Computed values

- CeHo3S6 (P21/m), 300 K: r2SCAN cubic forces at classical thermal displacements percent of harmonic 17, four phonon percent of heat carrying phonons scattering 4, tunnelling percent of conductivity 6